crystal & space group & functional & remark & top zone-centre optical mode [cm-1] \\
\hline
Ba3SrTa2O9 & P-3m1 & r²SCAN & without LO-TO splitting & 838 \\